Calculated properties

r²SCAN+rVV10 gives Ca2Li2STeF2 [P4mm] a cell volume V (Z = 1) of 140.2 Å³.
r²SCAN+rVV10 gives Tl2Ag2ZrTe4 [C222] a cell volume V of 579.8 Å³ and a number of atoms in the cell of 18.